{"formula": "TlCrTeO6", "sg": "P-31c, no. 163", "xc": "r2SCAN meta-GGA", "valence-band separation Ev1 − Ev2 within the VBM spin channel [eV]": 0.00}
{"formula": "YUCl6", "sg": "R-3, no. 148", "xc": "r2SCAN+U", "valence-band separation Ev1 − Ev2 within the VBM spin channel [eV]": 0.00, "absolute energy difference between the majority- and minority-spin VBMs [eV]": 2.96}
{"formula": "Ba2CuMgV2F14", "sg": "C2/c, no. 15", "xc": "r2SCAN+U", "valence-band separation Ev1 − Ev2 within the VBM spin channel [eV]": 0.00, "absolute energy difference between the majority- and minority-spin VBMs [eV]": 1.64}
{"formula": "RaFeO2Br", "sg": "Cmcm, no. 63", "xc": "r2SCAN+U", "valence-band separation Ev1 − Ev2 within the VBM spin channel [eV]": 0.53}
{"formula": "PbFePtO6", "sg": "P-3", "xc": "r2SCAN meta-GGA", "valence-band separation Ev1 − Ev2 within the VBM spin channel [eV]": 0.03}
{"formula": "Li4PbCrO6", "sg": "C2, no. 5", "xc": "r2SCAN meta-GGA", "valence-band separation Ev1 − Ev2 within the VBM spin channel [eV]": 0.03}
{"formula": "MnF2·2H2O", "sg": "C2/m, no. 12", "xc": "r2SCAN+U+rVV10", "valence-band separation Ev1 − Ev2 within the VBM spin channel [eV]": 0.10}
{"formula": "SrAlOsO5", "sg": "C2/c, no. 15", "xc": "r2SCAN meta-GGA", "valence-band separation Ev1 − Ev2 within the VBM spin channel [eV]": 0.00}
{"formula": "FeAs2O6", "sg": "C2/m", "xc": "r2SCAN+U", "valence-band separation Ev1 − Ev2 within the VBM spin channel [eV]": 1.44}
{"formula": "RbCrSnS4", "sg": "Pm, no. 6", "xc": "r2SCAN+rVV10", "valence-band separation Ev1 − Ev2 within the VBM spin channel [eV]": 0.00}
{"formula": "CaMnSi", "sg": "P4/nmm", "xc": "r2SCAN meta-GGA", "valence-band separation Ev1 − Ev2 within the VBM spin channel [eV]": 0.00}
{"formula": "Fe3VSe4", "sg": "P-4, no. 81", "xc": "r2SCAN meta-GGA", "valence-band separation Ev1 − Ev2 within the VBM spin channel [eV]": 0.07}
{"formula": "Cs3PaCl7", "sg": "Cm, no. 8", "xc": "r2SCAN+rVV10", "valence-band separation Ev1 − Ev2 within the VBM spin channel [eV]": 2.21, "absolute energy difference between the majority- and minority-spin VBMs [eV]": 2.23}
{"formula": "RbCrUO6", "sg": "P2_1/c, no. 14", "xc": "r2SCAN+U", "valence-band separation Ev1 − Ev2 within the VBM spin channel [eV]": 0.21}
{"formula": "Cm2GeBr2", "sg": "P-3m1, no. 164", "xc": "r2SCAN+rVV10", "valence-band separation Ev1 − Ev2 within the VBM spin channel [eV]": 0.01}
{"formula": "CaV2O5", "sg": "Pmmn, no. 59", "xc": "r2SCAN+U", "valence-band separation Ev1 − Ev2 within the VBM spin channel [eV]": 0.00}
{"formula": "RbKTcCl6", "sg": "P-31c, no. 163", "xc": "r2SCAN+rVV10", "valence-band separation Ev1 − Ev2 within the VBM spin channel [eV]": 0.00}
{"formula": "Ba2HoRuO6", "sg": "Fm-3m, no. 225", "xc": "r2SCAN meta-GGA", "valence-band separation Ev1 − Ev2 within the VBM spin channel [eV]": 0.28}
{"formula": "CaCuP2O7", "sg": "P-1", "xc": "r2SCAN meta-GGA", "valence-band separation Ev1 − Ev2 within the VBM spin channel [eV]": 0.04}
{"formula": "Cm(OH)3", "sg": "P6_3/m, no. 176", "xc": "r2SCAN meta-GGA", "valence-band separation Ev1 − Ev2 within the VBM spin channel [eV]": 0.00}
{"formula": "MnGaO3", "sg": "Cmcm, no. 63", "xc": "r2SCAN+U", "valence-band separation Ev1 − Ev2 within the VBM spin channel [eV]": 0.00}
{"formula": "vesignieite (BaCu3V2O8(OH)2)", "sg": "C2/m, no. 12", "xc": "r2SCAN meta-GGA", "valence-band separation Ev1 − Ev2 within the VBM spin channel [eV]": 0.16}
{"formula": "Ag2Ni2TeO6", "sg": "C2/m, no. 12", "xc": "r2SCAN+U", "valence-band separation Ev1 − Ev2 within the VBM spin channel [eV]": 0.03}
{"formula": "HgNi2F6", "sg": "P-31m, no. 162", "xc": "r2SCAN+U", "valence-band separation Ev1 − Ev2 within the VBM spin channel [eV]": 0.03}